r2SCAN+U predicts that rhombohedral Sc2AlCrO6 (space group R3) has a formation energy of -3.37 eV/atom.

r2SCAN+rVV10 gives rhombohedral Tl4UPu3S8 (space group R-3m) a volume of 26.9 Å³/atom.

PET-MAD-S 1.6+D3(BJ) (machine-learned potential) predicts that orthorhombic AgAuIn2Te4 (space group Fmm2) has a volume of 32.8 Å³/atom.

r2SCAN with HSE06 band edges gives a native scandium interstitial (Sc_i) in orthorhombic LaScO3 a transition level above valence band (0/-1) of 5.54 eV and a transition level below conduction band (0/-1) of 0.31 eV.